First-principles data

Experiment gives Nb2BaO6 (phase not stated) a density of 5.44 g/cm³.
Task: estimate the HSE06 result for Nb₂BaO₆ [C2/m].
Answer: lattice constant a 9.954 Å, lattice constant b 3.901 Å, lattice constant c 7.846 Å, density 4.944 g/cm³, mean distance to the nearest neighbour 1.950 Å and β of the conventional cell 112.5 °

Task: estimate the r2SCAN+rVV10 result for SnPmCsS₃ [P2₁/m].
Answer: volume 33 Å³ per atom

Task: estimate the r²SCAN result for TiZn₂O₄ [P4₃22] (remark: signs depend on the cell's orientation).
Answer: Pockels coefficient (r41) 0.29 pm/V

Q: What does r²SCAN give for VTiMnSe₄ [Cm] (600 K)?
A: The frequency below which heat is carried (50%) is 53 cm-1 and the frequency below which heat is carried (90%) is 124 cm-1.

Q: What does r²SCAN give for Al₂Ca₃P₄ [Pnnm]?
A: The elastic constant (C11) is 58.8 GPa, the elastic constant (C12) is 40.3 GPa, the elastic constant (C13) is 34.7 GPa, the elastic constant (C22) is 130 GPa, the elastic constant (C23) is 38.3 GPa and the elastic constant (C33) is 144 GPa.

Task: estimate the r²SCAN result for HfCa₂O₄ [Pbam] (species: H2O).
Answer: energy given off on taking up H2O 1.16 eV per molecule and mass that the first step takes up as H2O 5.6 %

Task: estimate the HISS result for AlIn3N4 [P-43m].
Answer: computed band gap 2.4 eV

Task: estimate the optB86b-vdW result for ZnHg₂ [P3̄m1] (remark: doubtful).
Answer: mean Fermi velocity 11.94 10⁵ m/s